DFT results

At the r²SCAN level, strontium oxide in R3m shows a unit cell volume (hexagonal axes) of 1204 Å³ and a number of atoms in the cell of 60.
According to r²SCAN, BaSrMn₄P₄ in P4/mmm has a unit cell volume of 205.2 Å³, a number of formula units Z of 1 and a volume per atom of 20.52 Å³.
At the GGA-PBEsol level, Y3ZnN in P4/mmm shows a unit cell volume (5 atoms) of 101.0 Å³ and a volume per atom of 20.19 Å³.
According to r²SCAN, RbScRu₂O₆ in I4̄2m has a unit cell volume of 234.1 Å³ and a number of atoms in the cell of 20.
At the r2SCAN+rVV10 level, AuSiNS in Pna2₁ shows a unit cell volume (48 atoms) of 837.1 Å³.
According to GGA-PBEsol, Cs₄HfGeCl₁₂ in R3̄m has a unit cell volume (hexagonal axes) of 1627 Å³ and a number of atoms in the cell of 54.
According to CHGNet 0.3.0+D3(BJ) (machine-learned potential), ordered Cd₀.₅Zn₀.₅S₀.₅Se₀.₅ in P3m1 has a unit cell volume of 95.58 Å³ and a number of atoms in the cell of 4.
At the HSE level, copper(I) telluride in P3̄m1 shows a unit cell volume (Z = 2) of 126.8 Å³.
At the r2SCAN+rVV10 level, Sc₂MnAlBi in Pmc2₁ shows a unit cell volume of 210.7 Å³ and a number of formula units Z of 2.
According to r2SCAN+rVV10, KTl2BrF2 in P21/m has a unit cell volume (Z = 2) of 302.9 Å³ and a volume per atom of 25.24 Å³.
At the MACE-MPA-0 (machine-learned potential) level, PbCdSe₂O₆ in Pm shows a unit cell volume of 156.2 Å³ and a number of atoms in the cell of 10.
At the GGA-PBEsol level, Rb₂ThCl₄IBr in Cm shows a unit cell volume (Z = 2) of 632.8 Å³.
According to r²SCAN, La2Ni4CuAs3 in P-4m2 has a unit cell volume (10 atoms) of 166.0 Å³.
According to SevenNet-0 (machine-learned potential), ScGaAlInO₆ in R3 has a unit cell volume (hexagonal axes) of 354.3 Å³ and a number of formula units Z of 3.
According to PET-MAD-S 1.6 (machine-learned potential), MnP-type WP in Pnma has a unit cell volume of 116.3 Å³ and a number of formula units Z of 4.
According to MS-B86bl, AgCu₂Al in P4/mmm has a unit cell volume (4 atoms) of 54.54 Å³.